Calculated properties

YCo₃AlSi (yttrium cobalt aluminum silicide) (space group P6₃/mmc); DFT-PBE; unit-cell volume 169.7 Å³; number of formula units Z 2
MnGa4 (space group Im-3m); DFT (LDA); unit-cell volume 161.9 Å³; number of atoms in the cell 10
Y₂Si₄CN₆ (space group P2₁/c); DFT-r2SCAN; unit-cell volume (52 atoms) 606.8 Å³
Cs2Sb (space group Pnma); r2SCAN+rVV10; unit-cell volume (Z = 8) 1134 Å³
Ta-Nb-Sn compound Ta₃Nb₃Sn₂ (space group Pmm2); DFT-PBEsol; unit-cell volume 145.5 Å³; number of formula units Z 1; volume per atom 18.18 Å³
Y2ScRu9 (space group R-3m); SevenNet-0 (machine-learned potential); unit-cell volume (hexagonal axes) 613.3 Å³; number of atoms in the cell 36
Li3CaF5 (space group Cmcm); DFT-r2SCAN; unit-cell volume (Z = 4) 359.6 Å³
YAu3P2 (space group P21/m); r2SCAN+rVV10; unit-cell volume (Z = 2) 219.6 Å³